Computed values

Ho₄PtCu₃ (Pm, No. 6) | r2SCAN meta-GGA | calculated density: 10.34 g/cc | E_hull (compound itself excluded from the hull): -5 meV/atom | DOS(E_F): 0.50 per eV per atom
Mg₄PdAg₂ (R3̄m, No. 166) | HSE06 hybrid DFT | compression modulus: 59 GPa
Co₂Pt₂Cu₃ (C2/m, No. 12) | HSE06 hybrid DFT | magnetic moment: 0.72 μB/atom
CaO2 (Immm) | HSE06 hybrid DFT | lattice parameter a: 3.971 Å | b-axis length: 4.211 Å | c-axis length: 4.578 Å | calculated density: 3.126 g/cc | nearest-neighbor distance averaged over all atoms: 1.779 Å [expt.: CaO2 (I4/mmm): density = 3.23 g/cm³]
ZrZn₂Ga (P4/mmm, No. 123) | r2SCAN meta-GGA | plasma frequency: 5.04 eV | Fermi velocity v_F (rms): 7.43 ×10⁵ m/s | product of resistivity and mean free path: 15.4 ×10⁻¹⁶ Ω m² | smallest principal plasma frequency: 4.62 eV | maximum plasma frequency: 5.25 eV | resistivity scaling figure of merit ρλ for the best axis: 14.2 ×10⁻¹⁶ Ω m²
Ag₂MgF₄ (Cmmm, No. 65) | r2SCAN meta-GGA | DOS effective mass m_d* of the conduction band: 0.55 m0 | effective DOS N_c (T = 300 K): 1e+19 cm^-3 | CB1–CB2 separation: 3.85 eV | effective hole mass: 5.4 m0 | hole DOS mass m_dh: 13 m0 | N_V (300 K): 1.2e+21 cm^-3
La₃UO₆Cl₃ (P6₃/m, No. 176) | r2SCAN meta-GGA | 298 K rms displacement ⟨u_c²⟩^(1/2) of chlorine atoms: 0.103 Å | root-mean-square displacement of chlorine perpendicular to the c axis at 298 K: 0.113 Å
WNiPd₄ (C2/c, No. 15) | r2SCAN meta-GGA | abs(m_spin) on Ni (SOC): 0.00 μB | net μ_spin (SOC): 0.00 μB per formula unit
BaZnO2 (R-3m) | r2SCAN meta-GGA | computed E_g^dir: 3.54 eV
FeSi₄P₄ (P1, No. 1) | r2SCAN meta-GGA | NLO coefficient d_powder: 26.5 pm/V | maximum SHG coefficient d for parallel pump and harmonic polarizations: 48.4 pm/V | Miller's ratio: 0.010 pm/V
CaPtO₃(010) with a MgF₂(100) overlayer | r²SCAN+rVV10 | work of separation: 1.23 J/m2 | smallest cross-interface atomic separation: 2.00 Å | interfacial dipole shift: -0.222 eV
Rb₂HgHfI₆ (R3̄, No. 148) | r²SCAN+rVV10 | E_above_hull: 84 meV/atom | cohesive energy per atom: 2.95 eV/atom | calculated density: 5.05 g/cc | ΔH_f (incl. SOC): -1.146 eV/atom
BaAu₆Si₂ (P4/mmm, No. 123) | r2SCAN meta-GGA | closest Au–Si contact distance: 2.55 Å | closest Au–Au contact distance: 2.90 Å | closest Ba–Au contact distance: 3.33 Å
B11 TiAu, sheared by +2.25% between the [110] and [001] axes | PET-OMat-S (machine-learned potential) | lowest zone-center optical phonon frequency (negative if imaginary): 93.78 cm⁻¹
InC₃Te (P6̄, No. 174) | rev-vdW-DF2 | average volume per atom: 20.4 Å^3/atom
Pb₃CdSe₂Te₂ (R3m, No. 160) | HSE06 hybrid DFT | average electron effective mass: 0.54 m0
Sc₉In₂GaN₃ (P3̄m1, No. 164), keeping the Ti₉In₂GaN₃ lattice | GGA-PBEsol | reflectivity at 589 nm: 43.59 % | real part of the complex refractive index at 589 nm: 4.229 | absorption index k at 589 nm: 1.627 | real part of the complex refractive index at 193 nm: 2.486 | absorption index k at 193 nm: 2.030
magnesium tantalate (P321, No. 150) | r2SCAN meta-GGA | mean force-constant self-term for Mg: 186 N/m | mean force-constant self-term for Ta: 506 N/m | mean force-constant self-term for O: 241 N/m
amorphous In–Ge–Te (15 at.% In, 23 at.% Ge and 62 at.% Te) | r²SCAN+rVV10 (remark: a learned potential made the glass; its conductivities tend to be high) | minimum thermal conductivity κ_min at 300 K from the Cahill model: 0.27 W/m-K | high-temperature minimum thermal conductivity (Cahill model): 0.27 W/m-K | longitudinal acoustic (LA) sound velocity v_LA: 2.41 km s⁻¹ | transverse sound speed c_T: 1.32 km s⁻¹
Ge2SiAs3 (C2/m), C on As's site, site 4i at 0.04 0 0.33, in the growth that favours it most | r²SCAN+rVV10 with HSE06 band edges | defect formation energy E^f for a mid-gap Fermi level: 2.39 eV
YAB (YAB) (R32, No. 155), (011̄2) surface plane, O termination above AlBO (out of YAlB₂O₂), O and O, from the bulk band edges | r2SCAN meta-GGA | VBM depth below vacuum: 7.69 eV
tetragonal zircon bismuth vanadate | HSE06+D3 | enthalpy of formation: -1.94 eV/atom
SrY₂Se₃ (Immm, No. 71) | r²SCAN+rVV10 | closest Y–Se contact distance: 2.89 Å | closest Sr–Se contact distance: 2.95 Å
Sr₂Zr₃O₈ (C2/m, No. 12) | r2SCAN meta-GGA | conduction-band Fröhlich electron–phonon coupling constant: 3.55 | E_b (electron polaron): 260 meV | polaron-renormalized electron effective mass: 3.2 m0 | hole–LO-phonon Fröhlich coupling α_h: 4.87 | binding energy of the hole polaron: 366 meV
NiAgCu₂(112̄0) surface (R3m, No. 160), 6.6-Å-thick slab | r2SCAN meta-GGA | DOS near E_F (about ±0.2 eV): 0.497 states/eV per atom | electron spin polarization in an energy window around E_F: -39.54 % | largest atomic spin magnetic moment: 0.895 μB
HfSbTe (Immm) | the RPA on the bulk modulus (on r²SCAN's orbitals) | RPA bulk modulus: 86.3 GPa
double perovskite barium indium niobate, vacant O site | r²SCAN with HSE06 band edges (remark: further charges may be stable) | trap level E_t − E_v (−/0): 4.42 eV
PuNi₄ (C2/m, No. 12) | r2SCAN meta-GGA | Pu 6d orbital occupancy per atom: 3.1 | centre of gravity of the occupied Pu 6d states with respect to the Fermi energy: -3.19 eV | Pu 5f orbital occupancy per atom: 5.2 | centre of gravity of the occupied Pu 5f states with respect to the Fermi energy: -1.52 eV | Ni 3d orbital occupancy per atom: 8.8 | centre of gravity of the occupied Ni 3d states with respect to the Fermi energy: -2.06 eV
Sb₂Te₂S (R3̄m, No. 166) | r²SCAN+rVV10 | ab-plane hole mass: 0.17 m0 | m_h* along c: 0.13 m0
Zn(NH₃)CO₃ (Pna2₁, No. 33) | r²SCAN+rVV10 and r²SCAN | main Raman peak position: 3368 cm⁻¹ | area fraction of the most intense Raman line in per cent: 21 | scattering efficiency of the strongest Raman-active phonon: 65 ×10⁻⁹ per cm per sr | summed Raman efficiency ΣS_i (all peaks): 300 ×10⁻⁹ per cm per sr | mean ε_∞: 2.45
NaFeF3 (Pnma) | r²SCAN+U | mean force-constant self-term for Na: 52 N/m | mean force-constant self-term for Fe: 201 N/m | mean force-constant self-term for F: 91 N/m
BeCdSn₂As₄ (I4̄, No. 82) | Meep, on r²SCAN+rVV10 with the gap of HSE06 | wire-grid PER at 365 nm: 28.7 dB | wire-grid transmission for the passed polarisation at 365 nm: 64 %